Calculated properties

- MgAuGa in P-62m, no. 189: r2SCAN shear modulus 33.7 GPa, Young's modulus 89.5 GPa, Poisson ratio 0.33, density 9.11 g/cm³, hydrostatic bulk modulus 80.1 GPa, universal anisotropy index 1.3
- TaIr3Ga2 in P4/mmm: r2SCAN elastic constant (C11) 457 GPa, elastic constant (C12) 158 GPa, elastic constant (C13) 199 GPa, elastic constant (C33) 394 GPa, elastic constant (C44) 127 GPa, elastic constant (C66) 96.3 GPa
- Y8V7SiO32 in I-4: B3LYP (remark: the magnetic order is undecided) largest atomic moment 0.19 μB, magnetisation 0.02 T
- In₂Ga₄O₉ in P-3c1, no. 165: r2SCAN mean on site force constant (In) 299 N/m, mean on site force constant (Ga) 255 N/m, mean on site force constant (O) 220 N/m
- bismuth scandate in R3c, no. 161: a thermal average over PBEsol's bands (fitted to HSE06's, with spin-orbit coupling) electrons' conductivity mass on HSE06's bands 0.849 mₑ
- V₂PtSnSb₂ in Cmcm, no. 63: r2SCAN magnetic moment 0.0 μB per atom
- TaTi₂N₃ in P6₃mc, no. 186, same cell size and shape as TaW₂N₃: vdW-DF-cx density of states within about 0.4 eV of the Fermi level 0.614 states/eV per atom, spin polarisation near the Fermi level -2.34 %, largest spin moment on one atom 0.426 μB
- MnZnGe in P4/nmm, no. 129: r2SCAN bulk modulus 71 GPa
- C₁₆H₁₅ in P-1, no. 2: HSE06+D3(BJ) (remark: doubtful: the cell isn't fully relaxed) volume 9 Å³ per atom
- Sr₇PdGa₁₆Te₁₆Se₁₆ in P2, no. 3, (101) slab: r2SCAN surface energy 0.2 J/m²
- YMnGa4 in Cmcm: r2SCAN states at the Fermi level 0.42 per eV per atom
- La₂ScTe₂S₂ in I4/mmm, no. 139: r2SCAN+rVV10 resistivity times mean free path along worst axis 32.5 ×10⁻¹⁶ Ω m²
- Co₂Al₂Si in P-3m1, no. 164: r2SCAN wavelength (dip in reflectance) 440 nm, reflectance (dip in reflectance) 30 %
- TaSi₃CGe₃ in P3m1, no. 156: SCAN+rVV10 formation energy 0.2 eV per atom
- Ba4PdPtBr2 in P2/m: HSE06 calculated band gap 0.0 eV
- CeTh3O8 in Pm-3m: r2SCAN shifted to the HSE06 gap onset of direct absorption at 10 per μm 3.73 eV, direct absorption at 589 nm 0.00 per μm, efficiency of an ideal solar cell 0.5 μm thick by direct absorption 0.9 %
- Hf2Cr4Ge5 in Ibam: r2SCAN electrons per atom (filled shells, Ge 4p) 3.0, band centre from the Fermi level (filled shells, Ge 4p) -3.82 eV
- Ba₃Zn₈In₃ in Immm, no. 71: r2SCAN unscreened plasma energy of free electrons 3.58 eV, least unscreened plasma energy over polarisations 3.13 eV, lowest plasmon 10.63 eV, plasmonic quality −ε1/ε2 at 633 nm 0.59, sunlight absorbed by an opaque piece 31 %, daylight through a 10 nm film 22 %
- TiRhCoCu in F-43m: r2SCAN volume 13 Å³ per atom
- CsCl-type rubidium bromide in Pm-3m, no. 221: r2SCAN+rVV10 electrons per atom (filled shells, Rb 4p) 6.0, band centre from the valence band top (filled shells, Rb 4p) -9.36 eV, electrons per atom (filled shells, Br 4p) 5.8, band centre from the valence band top (filled shells, Br 4p) -0.79 eV
- TiCo2Zn in P4/mmm: r2SCAN with spin–orbit coupling orbital moments (spins along c, Co) 0.039 μB, orbital moments (spins along a, Co) 0.043 μB
- CrSnSe4 in C2/m: r2SCAN+rVV10 mean Bader charge (Cr) 1.24 e, mean Bader charge (Sn) 1.32 e, mean Bader charge (Se) -0.64 e
- BaPuTiO₆ in P-31c, no. 163: HSE06 calculated least direct gap 2.59 eV
- ZrCrAl6 in P4/mmm: r2SCAN bulk modulus 105 GPa
- ordered Hf₀.₇₅Ti₀.₂₅O₂ in R-3m, no. 166, pressurized to 16 GPa: HSE06 change in volume -5.020 %
- CaAu₆Zn₃ in P1, no. 1: r2SCAN reflectance (450 nm) 58 %, reflectance (550 nm) 70 %, reflectance (633 nm) 77 %, reflectance (650 nm) 78 %
- KLiBeTe₂ in P3m1, no. 156: HSE06 electron effective mass 0.22 electron masses
- SrGeOSe2 in P212121, (103) surface, ending in SrO (out of SrO2Se) over Se, Se, OSe (out of SrO2Se) and GeSe, from the bulk band edges: HSE06 surface ionization energy 6.5 eV
- Na2Ni2USe4 in P-1: r2SCAN sizes of spin moments (with spin-orbit coupling, Ni) 0.90 μB, sizes of spin moments (with spin-orbit coupling, U) 1.84 μB, net spin moment (with spin-orbit coupling) 0.10 μB per formula unit
- ordered ZnGeAs₀.₅P₁.₅ in C2, no. 5, substitutional O on the P site (O_P), 2b site (0, 0.76, 0.5), under growth conditions most favorable to the defect: r2SCAN with HSE06 band edges formation energy with Fermi level in mid gap 1.81 eV
- Si(111) with a CoSi overlayer, with segregated In: r2SCAN interface energy 1.55 J/m²
- TaZn₈ in I4/mmm, no. 139: r2SCAN shear modulus 48.5 GPa, Young's modulus 127 GPa, Poisson ratio 0.31, density 9.01 g/cm³, hydrostatic bulk modulus 114 GPa, universal anisotropy index 0.23